Simulation summary

We ran RPA@r2SCAN on ScIrRuB₂ (I4̄m2, no. 119) and found that its formation energy from the elements is -0.57 eV/atom.
We ran vdW-DF2 on Zn5SeTe4 (I-4m2) and found that its formation energy from the elements is -0.53 eV/atom.